## Nb6Mo5Zn (Immm)
DFT (r2SCAN) results
reflectance (450 nm): 57 %
reflectance (550 nm): 62 %
reflectance (633 nm): 64 %
reflectance (650 nm): 64 %

## ScRh2Ga3 (Cmcm)
DFT (r2SCAN) results
reflectance (450 nm): 45 %
reflectance (550 nm): 52 %
reflectance (633 nm): 56 %
reflectance (650 nm): 58 %

## Ni5Rh4 (I4/mmm)
DFT (r2SCAN) results
reflectance (450 nm): 69 %
reflectance (550 nm): 72 %
reflectance (633 nm): 71 %
reflectance (650 nm): 71 %

## Hf2RhGa2 (P4/mbm)
DFT (r2SCAN) results
reflectance (450 nm): 51 %
reflectance (550 nm): 46 %
reflectance (633 nm): 46 %
reflectance (650 nm): 46 %

## Pd5CuAg2 (I4/mmm)
DFT (r2SCAN) results
reflectance (450 nm): 54 %
reflectance (550 nm): 61 %
reflectance (633 nm): 65 %
reflectance (650 nm): 66 %

## YGa2 (Imma)
DFT (r2SCAN) results
reflectance (450 nm): 55 %
reflectance (550 nm): 52 %
reflectance (633 nm): 50 %
reflectance (650 nm): 50 %

## Rh7Zn (Fm-3m)
DFT (r2SCAN) results
reflectance (450 nm): 73 %
reflectance (550 nm): 80 %
reflectance (633 nm): 83 %
reflectance (650 nm): 83 %

## Hf2ZrZn6 (P6/mmm)
DFT (r2SCAN) results
reflectance (450 nm): 42 %
reflectance (550 nm): 46 %
reflectance (633 nm): 49 %
reflectance (650 nm): 49 %

## BaCuAl2 (Cmcm)
DFT (r2SCAN) results
reflectance (450 nm): 47 %
reflectance (550 nm): 46 %
reflectance (633 nm): 50 %
reflectance (650 nm): 49 %

## BaAg6Sn6 (Immm)
DFT (r2SCAN) results
reflectance (450 nm): 65 %
reflectance (550 nm): 68 %
reflectance (633 nm): 68 %
reflectance (650 nm): 69 %

## ErNiAl4 (Cmcm)
DFT (r2SCAN) results
reflectance (450 nm): 59 %
reflectance (550 nm): 58 %
reflectance (633 nm): 57 %
reflectance (650 nm): 57 %

## Ca2YAu3 (Cmmm)
DFT (r2SCAN) results
reflectance (450 nm): 37 %
reflectance (550 nm): 47 %
reflectance (633 nm): 72 %
reflectance (650 nm): 73 %

## Ca2Ru2CAs2 (C2/m)
DFT (r2SCAN) results
reflectance (450 nm): 44 %
reflectance (550 nm): 42 %
reflectance (633 nm): 42 %
reflectance (650 nm): 42 %

## YRuIrP2 (I-4m2)
DFT (r2SCAN) results
reflectance (450 nm): 43 %
reflectance (550 nm): 48 %
reflectance (633 nm): 55 %
reflectance (650 nm): 55 %

## Cu6Zn2Ge (P-1)
DFT (r2SCAN) results
reflectance (450 nm): 61 %
reflectance (550 nm): 69 %
reflectance (633 nm): 76 %
reflectance (650 nm): 77 %

## Er2Ni12As7 (P-6)
DFT (r2SCAN) results
reflectance (450 nm): 41 %
reflectance (550 nm): 47 %
reflectance (633 nm): 50 %
reflectance (650 nm): 50 %

## HfCuAu (I4mm)
DFT (r2SCAN) results
reflectance (450 nm): 50 %
reflectance (550 nm): 51 %
reflectance (633 nm): 47 %
reflectance (650 nm): 47 %

## MgNi2Ge (Cmcm)
DFT (r2SCAN) results
reflectance (450 nm): 43 %
reflectance (550 nm): 55 %
reflectance (633 nm): 55 %
reflectance (650 nm): 55 %

## YScHf (Cmcm)
DFT (r2SCAN) results
reflectance (450 nm): 56 %
reflectance (550 nm): 53 %
reflectance (633 nm): 54 %
reflectance (650 nm): 53 %

## Ba2MgGa4Ge3 (P-4m2)
DFT (r2SCAN) results
reflectance (450 nm): 59 %
reflectance (550 nm): 56 %
reflectance (633 nm): 57 %
reflectance (650 nm): 58 %

## V4Mo5Cr (P4/mmm)
DFT (r2SCAN) results
reflectance (450 nm): 57 %
reflectance (550 nm): 60 %
reflectance (633 nm): 61 %
reflectance (650 nm): 62 %

## HfZrBiP (P63mc)
DFT (r2SCAN) results
reflectance (450 nm): 44 %
reflectance (550 nm): 46 %
reflectance (633 nm): 47 %
reflectance (650 nm): 47 %

## SrPtCu2 (R3m)
DFT (r2SCAN) results
reflectance (450 nm): 46 %
reflectance (550 nm): 48 %
reflectance (633 nm): 46 %
reflectance (650 nm): 47 %

## Ta2Rh3Pt3 (Pmmm)
DFT (r2SCAN) results
reflectance (450 nm): 59 %
reflectance (550 nm): 61 %
reflectance (633 nm): 58 %
reflectance (650 nm): 57 %